Simulation summary

Formula & Symmetry & System & Method & Remark & Result & expt. \\
\hline
orthorhombic Ti3WN4 & Pmm2, orthorhombic & - & LDA+SOC & - & net magnetization 0.00 μB/atom & - \\
tetragonal Sn5La8Sb & I-4, tetragonal & - & r²SCAN & - & total DOS at the Fermi energy calculated with SOC 0.87 per eV per atom & - \\
wurtz-stannite HgCu2SiS4 & - & - & r²SCAN & - & isotropic average of the static dielectric tensor 12.5; mean energy ⟨ħω⟩ of the polar phonon modes 22 meV; ⟨ħω_ph⟩ 27 meV & - \\
La3Se4/N-terminated diamond (001) & - & - & r²SCAN with HSE06 band edges & this method failed its lab check & electron barrier height 3.46 eV; hole barrier height 1.83 eV & - \\
monoclinic Rh7Sc3As4 & C2/m, monoclinic & - & r²SCAN & - & electronic DOS at the Fermi energy 0.57 per eV per atom & - \\
monoclinic Ga2Ag3Mg4 & C2/m, monoclinic & - & r²SCAN & - & Fermi-level DOS projected onto Ag 4d orbitals (per eV per Ag atom) 0.035; Fermi-level DOS projected onto Ga 4s orbitals (per eV per Ga atom) 0.059; Fermi-level DOS projected onto Ga 4p orbitals (per eV per Ga atom) 0.49 & - \\
orthorhombic Ga2Pt4ZrMg & Amm2, orthorhombic & +2% biaxial strain in the (001) plane & r²SCAN & - & atomic volume 16.7 Å3/atom & - \\
triclinic CaNi2P4O14 & P1, triclinic & - & r²SCAN+U & - & elastic constant C45 -4.6 GPa; elastic constant C46 -0.8 GPa; elastic constant C56 -5.4 GPa & - \\
Cu4SSeTe2 & P3m1 & - & GGA-PBEsol & - & stiffness matrix element C33 124.0 GPa; stiffness matrix element C44 11.28 GPa; VRH Poisson's ratio 0.429; longitudinal sound velocity v_l (polycrystalline) 3.800 km/s; polycrystalline transverse sound velocity 1.343 km/s; θ_D^el 165.1 K & - \\
amorphous Hf0.7Ga0.3O1.85/InGaP2 & - & - & r²SCAN with hybrid band edges & a learned potential made the glass; this method failed its lab check & conduction band step from InGaP2 to Hf0.7Ga0.3O1.85 1.644 eV; valence band step from Hf0.7Ga0.3O1.85 to InGaP2 2.582 eV & - \\
Zn2TeSe & R3m & - & r²SCAN and r²SCAN+rVV10 & - & max. EO coefficient r_ij 3.75 pm/V; maximum n³r 72.8 pm/V; maximum n³r/ε with ε along the applied field 7.31 pm/V & - \\
tetragonal InSr2BaO & P4/mmm, tetragonal & - & r²SCAN & - & atomic volume 29.9 Å3/atom & - \\
rock-salt InTe & - & at 1.5 GPa & rSCAN & - & mean density of states in a window of roughly ±0.2 eV centred on E_F 0.451 states/eV per atom; average v_F 10.09 10⁵ m/s & - \\
orthorhombic HgCd6Se3Te4 & Imm2, orthorhombic & point defect Sb_Te (site 1 of 4), 1 in 8 & GGA-PBEsol & - & ΔE_sub 1.54 eV & - \\
zinc-blende InSb & F-43m & - & vdW-DF2 & - & transverse optical phonon frequency at the Γ point 147 1/cm & zone-centre TO phonon = 185 cm⁻¹ (cubic) \\
Fm-3m Mg2Ge (110)/I41/amd HfSiO4 (101) interface & - & - & r²SCAN+rVV10 & - & W_sep 1.48 J/m2; shortest distance across the interface 1.97 Å; interface dipole 1.92 eV & - \\
TiNb2O7 & Cm & - & r²SCAN & - & largest electronic linear electro-optic coefficient r^el 1.18 pm/V & - \\
tetragonal Hg4ZnSe2Te3 & I-4m2, tetragonal & - & MACE-MPA-0 (machine-learned potential) & - & atomic volume 33.2 Å3/atom & - \\
orthorhombic KGe2N3 & Cmc21, orthorhombic & - & HSE & - & computed smallest valence-to-conduction band separation at the same k-point 3.29 eV; mass density 4.81 g/cc; ΔE vs. competing phases -43 meV per atom & - \\
triclinic NiHg2K2Br8 & P-1, triclinic & - & HSE & - & computed E_gap 2.63 eV & - \\
beta-Ga2O3 & - & C_O-Al_Ga pair & HSE & Al_Ga–C_O(+2) has rearranged away from the named sites; the host may rearrange around Al_Ga–C_O(+2) & (0/2+) level relative to the valence band maximum 2.45 eV; (0/2+) level's depth below the conduction band minimum 1.74 eV & - \\
monoclinic Ba(ClO3)2·H2O & C2/c, monoclinic & - & r²SCAN + SOC & - & spin splitting of the valence band 0.00 meV; linear-in-k valence-band spin-splitting parameter 0.00 eV Å; spin-splitting energy ΔE (CB) 0.00 meV; linear spin-splitting coefficient of the conduction band 0.00 eV Å & - \\
tetragonal Sn2InMgSr & I-4m2, tetragonal & - & r²SCAN & - & tin electric field gradient (V_zz) -16.4 ×10²¹ V/m²; asymmetry parameter of the electric field gradient at Sn 0.65 & - \\
triclinic C27H41NO8S & P1, triclinic & - & r²SCAN+rVV10 & - & E_form -0.28 eV atom⁻¹ & - \\
Ag6ZnSn2 & Immm & (110) surface, 11.4 Å film & HSE & - & mean density of states in a window of roughly ±0.2 eV centred on E_F 0.311 states/eV per atom & - \\
orthorhombic AmPN3 & C2221, orthorhombic & - & r²SCAN & - & resistivity × MFP, worst axis 921 ×10⁻¹⁶ Ω m²; charge-current spin polarization P_j 100 % & - \\
cubic CaSrB12 & Fm-3m, cubic & - & r²SCAN & - & onset of interband transitions 2.38 eV; fraction of incident sunlight absorbed by an opaque specimen 72 %; VLT (10 nm film) 69 %; mean imaginary dielectric constant ε₂ due to interband transitions at wavelengths of 800 to 2500 nm 0.01 & - \\
Y4C7 & P21/c & C vacancy, site 4e at 0.21 0.12 0.95, in the growth that favours it most & r²SCAN with HSE06 band edges & further charges may be stable & E_form (E_F at midgap) 0.02 eV & - \\
As2SeS2 & Pnma & - & r²SCAN+rVV10 & - & mass density 3.61 g/cc; ΔE vs. competing phases 26 meV per atom; E_coh 3.14 eV atom⁻¹ & - \\
hexagonal BaSb & P-6m2, hexagonal & - & r²SCAN and r²SCAN+rVV10 & - & max. EO coefficient r_ij 1.03 pm/V; maximum n³r 17.1 pm/V; maximum n³r/ε with ε along the applied field 1.74 pm/V & - \\
rhombohedral Ag3SF & R3, rhombohedral & - & r²SCAN & - & E_form -0.53 eV atom⁻¹ & - \\
La5MnOs3O16 & P-1 & - & r²SCAN+U & - & ⟨V_Bader⟩(La) 17.8 Å³; ⟨V_Bader⟩(Mn) 9.2 Å³; ⟨V_Bader⟩(Os) 10.4 Å³; ⟨V_Bader⟩(O) 12.3 Å³ & - \\